At the SevenNet-l3i5 (machine-learned potential) level, FePdP [#129] shows a lowest optical phonon at the zone centre (negative if imaginary) of 97.55 cm⁻¹.
According to r2SCAN, Cd2Ag3 [#71] has a lowest optical phonon at the zone centre (negative if imaginary) of 52.15 cm⁻¹.
At the PBEsol level, Li2CdSiSeTe3 [#8] shows a lowest optical phonon at the zone centre (negative if imaginary) of 40.91 cm⁻¹.
At the r2SCAN level, Ru4PtNi [#65] shows a lowest optical phonon at the zone centre (negative if imaginary) of 123.0 cm⁻¹.
According to PET-OMat-S (machine-learned potential), Cu2ZnGeTe4 [#82] (biaxial ε_∥ = -0.5%, (110) plane) has a lowest optical phonon at the zone centre (negative if imaginary) of 51.86 cm⁻¹.
At the r2SCAN level, LuScZnIn [#139] (+3% (110) biaxial strain, out-of-plane dimension fixed) shows a lowest optical phonon at the zone centre (negative if imaginary) of 62.79 cm⁻¹.
At the r2SCAN+D3(BJ) level, TaMo3Se7Te [#156] (external pressure of 1.5 GPa) shows a lowest optical phonon at the zone centre (negative if imaginary) of 19.02 cm⁻¹.
At the r2SCAN level, TaNb2Mo2Rh [#107] (external pressure of 4 GPa) shows a lowest optical phonon at the zone centre (negative if imaginary) of 73.39 cm⁻¹.
At the PET-OMat-S (machine-learned potential) level, rock-salt BaO [Fm-3m] (+0.5% biaxial strain in the (001) plane) shows a lowest optical phonon at the zone centre (negative if imaginary) of 78.18 cm⁻¹.
At the PBEsol level, ZnMoN2 [#194] shows a lowest optical phonon at the zone centre (negative if imaginary) of 67.33 cm⁻¹, a mean electronic relative permittivity of 14.23, a mean lattice thermal conductivity at 300 K of 12.89 W/(m K), a lattice thermal conductivity across the c axis at 300 K of 16.80 W/(m K), a lattice thermal conductivity along the c axis at 300 K of 5.067 W/(m K) and a mean lattice thermal conductivity at 300 K with a single isotope of each element of 13.92 W/(m K).
At the SevenNet-l3i5+D3(BJ) (machine-learned potential) level, Cu2TlBSe4 [#82] shows a lowest optical phonon at the zone centre (negative if imaginary) of 44.00 cm⁻¹.
According to r2SCAN, chalcopyrite-type ZnGeP2 ([100]–[001] shear strain: +1.12%) has a lowest optical phonon at the zone centre (negative if imaginary) of 101.5 cm⁻¹, a mean electronic relative permittivity of 10.56 and a long-wavelength refractive index (mean over directions) of 3.249. As measured, unstrained ZnGeP2 (chalcopyrite, I-42d) has an electronic permittivity of 10.07 and a refractive index of 3.1 (mid-infrared).